Task: estimate the r2SCAN+rVV10 result for O₁₃P₄Y₂ (C222₁, #20).
Answer: net magnetic moment 0.00 μB/formula unit

Task: estimate the r2SCANh result for Ge₆O₂₄RhTaZn₈ (P1̄, #2).
Answer: net magnetic moment 0.00 μB per formula unit

Task: estimate the HISS result for monoclinic GdNbO₄ (remark: other calculations of this phase find no net moment).
Answer: total spin moment 7.00 μB/formula unit

Q: What does r2SCAN give for La₂O₇Sc₃ (C2/m, #12)?
A: The total magnetic moment per formula unit is 0.00 μ_B.

Task: estimate the PBEsol result for Ag₄Ru (P1̄, #2) (remark: not the ground state).
Answer: total magnetic moment per formula unit 0.00 μB

Task: estimate the r2SCAN+rVV10 result for AgNiPS₄ (P4₂/mbc, #135).
Answer: net magnetic moment 0.00 μB/formula unit

Q: What does r2SCAN give for BH₄Na (P4₂/nmc, #137)?
A: The net moment per formula unit is 0.00 μB.

Task: estimate the r2SCAN result for AlBrO₃Sr₂ (P2₁/c, #14).
Answer: total spin moment 0.00 μB/formula unit